La2GaNiB2N2 (P-4m2, no. 115) / MS0 / unit-cell volume: 108.0 Å³ / number of formula units Z: 1 / volume per atom: 13.51 Å³
Bi2CoMnO6 (R3, no. 146) / r2SCAN+U / cell volume V (hexagonal axes): 361.2 Å³ / number of formula units Z: 3 / volume per atom: 12.04 Å³
CdSnMgO3 (Pmm2) / DFT-PBEsol / unit-cell volume: 204.3 Å³ / number of formula units Z: 2 / volume per atom: 17.03 Å³
CdZn4S2Te3 (Cm) / Stillinger-Weber (force field) / conventional cell volume (20 atoms): 515.7 Å³